First-principles data

formula; symmetry; method; result
wolframite nickel tungsten oxide; -; r2SCAN+U; "cell volume V 128.6 Å³; number of formula units Z 2; volume per atom 10.72 Å³"
Zr2Pt; Fd-3m; r²SCAN; "conventional cell volume 1999 Å³; number of formula units Z 32"
V5ZnC2; Immm; GGA-PBEsol; "cell volume 177.1 Å³; number of atoms in the cell 16"
SrCaCuN; Cmcm; vdW-DF3-opt1; cell volume V (Z = 4) 328.3 Å³
CsTiS2; R3m; r2SCAN+rVV10; "unit-cell volume (hexagonal axes) 279.5 Å³; number of formula units Z 3"
Mn7Ge; Imm2; r²SCAN; "volume of the unit cell (Z = 2) 224.3 Å³; volume per atom 14.02 Å³"
NbPdSi; P-62m; r²SCAN; "unit cell volume 136.0 Å³; number of formula units Z 3; volume per atom 15.11 Å³"
W2V2Se3Te5; P3m1; rev-vdW-DF2; "unit cell volume 280.0 Å³; number of atoms in the cell 12"